First-principles data

pyrochlore Cd₂Ta₂O₇ was studied in r2SCAN, harmonic, where its ratio of the lowest phonon gap's upper edge to its lower (1 if there is no gap) by r2SCAN equals 1.02, its zero-point energy by r2SCAN equals 58.7 meV per atom and its vibrational entropy at 298 K by r2SCAN equals 274 J/(mol K).
Rb₂Mg₂S₃ (#12) was studied in r2SCAN, harmonic, where its ratio of the lowest phonon gap's upper edge to its lower (1 if there is no gap) by r2SCAN equals 1.1, its zero-point energy by r2SCAN equals 33.9 meV per atom and its vibrational entropy at 298 K by r2SCAN equals 245.0 J/(mol K).
BaCa₉Ir₂₀ (#164) was studied in r2SCAN, harmonic, where its ratio of the lowest phonon gap's upper edge to its lower (1 if there is no gap) by r2SCAN equals 1.03, its zero-point energy by r2SCAN equals 26.8 meV per atom and its vibrational entropy at 298 K by r2SCAN equals 1095 J/(mol K).
Within r2SCAN, harmonic, MgInF₅ (#15) is found to have a ratio of the lowest phonon gap's upper edge to its lower (1 if there is no gap) by r2SCAN of 1, a zero-point energy by r2SCAN of 53.2 meV per atom and a vibrational entropy at 298 K by r2SCAN of 167.3 J/(mol K).